TiGe₂O₆ (P4₂/mnm)
functional: r2SCAN+U+rVV10
ρ_calc: 5.53 g cm⁻³
energy above the lowest-energy combination of other phases: 28 meV/atom

hafnium molybdenum arsenide Hf₃MoAs₆ (P2₁/m)
functional: r2SCAN+rVV10
ρ_calc: 9.25 g cm⁻³
energy above the lowest-energy combination of other phases: 134 meV/atom
cohesive energy E_c: 5.14 eV atom⁻¹
total DOS at the Fermi energy: 0.45 per eV per atom

CuAlSi₂As₄ (P-42c)
functional: r²SCAN
ρ_calc: 4.40 g cm⁻³
energy above the lowest-energy combination of other phases: 12 meV/atom
cohesive energy E_c: 3.77 eV atom⁻¹

Sr₂Te₅F₂ (Cmcm)
functional: rev-vdW-DF2
ρ_calc: 5.51 g cm⁻³
energy above the lowest-energy combination of other phases: 120 meV/atom
total DOS at the Fermi energy: 0.32 per eV per atom